r²SCAN+rVV10 predicts that C5H5ClCuN3O2 (P21/c) has an energy above the ground-state hull of 350 meV/atom, a cohesive energy of 4.65 eV per atom and a ρ of 2.19 g/cm^3.
r²SCAN+U gives FeTe2O5 (Pna21) an energy above the ground-state hull of 23 meV/atom, a ρ of 5.40 g/cm^3 and an E_form (SOC) of -1.256 eV per atom.
r²SCAN+U gives Ba2CeFe2O6 (R-3m) an energy above the ground-state hull of 80 meV/atom and a ρ of 5.49 g/cm^3.
As measured, HoAgSe2 (I41md) has a density of 7.42 g/cm³ (tetragonal, AgYbS2 type, X-ray). r2SCAN predicts that HoAgSe2 (I41md) (remark: 4f levels left out) has an energy above the ground-state hull of 35 meV/atom and a ρ of 7.33 g/cm^3.
r2SCAN predicts that Ag2F5 (P-1) has an energy above the ground-state hull of 0.0 meV/atom, a cohesive energy of 2.70 eV per atom and a ρ of 5.29 g/cm^3.
r2SCAN predicts that Rb3Am(PO4)2 (P-3m1) has an energy above the ground-state hull of 0.0 meV/atom, a cohesive energy of 5.08 eV per atom, a ρ of 4.84 g/cm^3 and an E_form (SOC) of -2.662 eV per atom.
r2SCAN predicts that KP3O8 (P-3) has an energy above the ground-state hull of 11 meV/atom, a cohesive energy of 5.06 eV per atom and a ρ of 2.90 g/cm^3.
r²SCAN+U predicts that Mn7CrO16 (P2/m) has an energy above the ground-state hull of 93 meV/atom and a ρ of 4.35 g/cm^3.